{"compound": "53SiO₂–20.5Al₂O₃–26.5MgO glass (mol%)", "method": "DFT-r2SCAN", "remark": "a learned potential made the glass", "calculated energy gap including band tails [eV]": 4.286}
{"compound": "Ca₁₀Mg₁₀Si₂₀O₆₀ glass", "method": "DFT-HSE06", "remark": "a learned potential made the glass", "calculated gap including band-tail states [eV]": 5.73}
{"compound": "Si₀.₆₁Al₀.₂₉Sc₀.₁O₁.₂₂₅N₀.₃₈₇ glass", "method": "DFT-r2SCAN", "remark": "a learned potential made the glass", "calculated energy gap including band tails [eV]": 3.380}